DFT results

[r2SCAN + SOC] SnV4O12 in C2, electrons (remark: The electrons are so heavy that they may hop rather than move in bands, which the calculation assumes): Seebeck coefficient (1e+18 cm⁻³ doping, 600 K) = -792 uV/K, Seebeck coefficient (1e+19 cm⁻³ doping, 600 K) = -594 uV/K, Seebeck coefficient (1e+20 cm⁻³ doping, 600 K) = -396 uV/K, Seebeck coefficient (1e+21 cm⁻³ doping, 600 K) = -196 uV/K
[r2SCAN] Ag2CdSiSe2S2 in C2, no. 5: maximum thickness-shear electromechanical coupling coefficient k² = 4.5 %, maximum effective transverse piezoelectric stress constant of a clamped thin film = 0.34 C/m², (e31,f²/ε)_max = 1.3 GPa